GdAuZn₂Ga (space group I4̄m2) | HSE06 | electronic density of states near the Fermi level (within about 0.2 eV) 0.404 states/eV per atom | spin polarization P close to the Fermi level 5.24 % | maximum local spin moment 7.186 μ_B
TaPt₉Ga₂ (space group P4/mmm) | r2SCAN | L* value 82 | CIELAB a* -2 | CIELAB b* -1 | CIELAB chroma 3